CaEuSnCl6 (P-6) by r2SCAN+rVV10 (remark: the magnetic order is undecided) → magnetic moment 7.00 μB per formula unit
BiScSe3 (P21/m) by r²SCAN → net magnetic moment 0.00 μB/formula unit
Al5Ni2Y (Immm, No. 71) by r²SCAN → total spin moment 0.00 μB per formula unit
MnP4 (C2/c) by r²SCAN → magnetic moment per formula unit 1.0 μB